Simulation summary

Calculations on NaSrBiF6 (P3, No. 143) with DFT-LDA yield a magnetic moment of 0.00 μB per formula unit.
With r²SCAN+rVV10, we obtain for Hf4S7Cl (P3m1, No. 156) a total magnetic moment of 0.00 μB/formula unit.
Calculations on CaThZr2Sb2 (Pmma, No. 51) with r²SCAN+rVV10 (remark: the magnetic order is undecided) yield a magnetic moment of 1.24 μB per formula unit.
With r²SCAN+rVV10, we obtain for Cs2MgHg2Te4 (Ibam) a magnetic moment of 0.00 μB/formula unit.
With r2SCAN meta-GGA, we obtain for double perovskite Ba2NiWO6 (remark: other calculations of this phase find no net moment) a net magnetic moment of 2.0 μB/formula unit.
With r²SCAN+rVV10, we obtain for Tl6PbI8 (R-3, No. 148) a total spin moment of 0.00 μB per formula unit.
With HSEsol, we obtain for Cs2AgAuCl6 (I4/mmm, No. 139) a M_tot of 0.00 μB per formula unit.
With r²SCAN+rVV10, we obtain for NbOBr2F (Cmcm) a net moment per formula unit of 0.00 μB.